Calculated properties

| Compound | Symmetry | Theory | Remark | Result |
|---|---|---|---|---|
| CuMg$_2$AlSe$_4$ | I$\bar{4}$ | HSE06 | - | formation energy -1.10 eV per atom |
| BaRuZnP | P4/nmm | r2SCAN | - | volume 23.9 Å³ per atom |
| amorphous Sn52Ga31W17 oxide | - | r2SCAN+rVV10 | a learned potential made the glass; this method failed its lab check; its conductivities tend to be low | Allen-Feldman thermal conductivity at 300 K 0.743 W/(m K); thermal diffusivity at 300 K 0.309 mm²/s |
| Ba$_6$Sc$_2$W$_3$O$_{18}$ | R$\bar{3}$m | r2SCAN | - | electrons per atom (filled shells, Ba 5p) 5.9; band centre from the valence band top (filled shells, Ba 5p) -10.36 eV; electrons per atom (filled shells, Sc 3d) 1.3; band centre from the valence band top (filled shells, Sc 3d) -2.37 eV; electrons per atom (filled shells, W 5d) 3.1; band centre from the valence band top (filled shells, W 5d) -3.96 eV |